Simulation summary

PBEsol+DMFT gives CdI2-type VBr2 (P-3m1) (remark: not the ground state) a largest screened d-shell local moment in the paramagnetic phase of 2.993 μB and a maximum instantaneous local moment of a d shell of 3.076 μB.
PBEsol+DMFT gives trigonal SnVW2Te8 (P3m1) a largest screened d-shell local moment in the paramagnetic phase of 1.182 μB, a maximum instantaneous local moment of a d shell of 2.242 μB and a mass enhancement m*/m of 1.454.
PBEsol+DMFT predicts that Rb substituting for Ba in Ba2LaRuO6 (R-3) (1 in 6) (remark: not the ground state) has a largest screened d-shell local moment in the paramagnetic phase of 2.320 μB and a maximum instantaneous local moment of a d shell of 2.655 μB.
PBEsol+DMFT gives monoclinic Al4RhIr (C2/m) a largest screened d-shell local moment in the paramagnetic phase of 0.037 μB, a maximum instantaneous local moment of a d shell of 1.137 μB and a mass enhancement m*/m of 1.020.
PBEsol+DMFT predicts that hexagonal Al6Zn2Fe (P-62m) has a largest screened d-shell local moment in the paramagnetic phase of 0.168 μB and a maximum instantaneous local moment of a d shell of 1.615 μB.
PBEsol+DMFT gives TiCuAl4 (Cmmm) a largest screened d-shell local moment in the paramagnetic phase of 0.230 μB, a maximum instantaneous local moment of a d shell of 1.675 μB and a mass enhancement m*/m of 1.114.
PBEsol+DMFT gives Ni7Hg (Fm-3m) a largest screened d-shell local moment in the paramagnetic phase of 0.322 μB, a maximum instantaneous local moment of a d shell of 1.033 μB and a mass enhancement m*/m of 2.428.
PBEsol+DMFT gives Ni3Bi (I4/mmm) a largest screened d-shell local moment in the paramagnetic phase of 0.108 μB, a maximum instantaneous local moment of a d shell of 0.962 μB and a mass enhancement m*/m of 1.533.